Simulation summary

| compound | symmetry | system | theory | remark | result |
|---|---|---|---|---|---|
| Ga₂SbSe | No. 164 | - | r²SCAN+D4 | - | elastic shear modulus 20 GPa; Young modulus 50 GPa |
| Y₄PtTeSe₂ | No. 10 | - | r²SCAN+rVV10 | - | formation enthalpy -1.72 eV/atom |
| CsAu(110) (Pm3̄m) deposited on CuInSe₂(110) (I4̄2d) | - | - | r²SCAN+rVV10 | - | ideal work of separation 0.638 J/m2; minimum atom–atom distance between film and substrate 2.82 Å; interface dipole -2.16 eV |
| Er₂AlTe | No. 63 | - | DFT (r2SCAN) | - | formation enthalpy -1.02 eV/atom |
| wurtz-stannite copper cadmium tin sulphide | - | tin-on-copper antisite | r²SCAN with HSE06 band edges | further charges may be stable | transition level ε(1+/2+) measured from the VBM 0.14 eV; transition level ε(1+/2+) measured down from the CBM 0.99 eV; transition level ε(0/1+) measured from the VBM 1.12 eV; transition level ε(0/1+) measured down from the CBM 0.01 eV |
| Pd10CdNi | C2/m | - | SevenNet-0 (machine-learned potential) | - | bulk modulus B 158 GPa |
| Ba₃In₂O₆ | No. 139 | n-type carriers | HSE06+SOC | - | Seebeck coefficient at 600 K and a carrier concentration of 1e+18 cm⁻³ -480 μV/K; Seebeck coefficient at 600 K and a carrier concentration of 1e+19 cm⁻³ -286 μV/K; Seebeck coefficient at 600 K and a carrier concentration of 1e+20 cm⁻³ -118 μV/K |
| Ti₂Fe₂Rh₂InAl | No. 115 | - | DFT (r2SCAN) | - | electric field gradient Vzz at Fe -5.17 ×10²¹ V/m²; Fe quadrupolar asymmetry parameter ηQ 0.12; electric field gradient Vzz at Rh -1.53 ×10²¹ V/m²; Rh quadrupolar asymmetry parameter ηQ 0.64; electric field gradient Vzz at In 1.50 ×10²¹ V/m²; In quadrupolar asymmetry parameter ηQ 0.00 |